r2SCAN predicts that La2Zn5Al3 [P-4m2] has an unscreened free-electron (Drude) plasma energy of 4.32 eV, a minimum unscreened plasma energy over polarizations of 3.93 eV, an energy of the lowest-lying plasmon of 12.99 eV, a −ε′/ε″ (633 nm) of 0.03, a total solar absorptance of an opaque surface of 39 % and a visible light transmittance of a 10 nm film of 19 %.
PBEsol gives Cu2Au2In3Sn [Pmm2] an E_f of -0.10 eV atom⁻¹.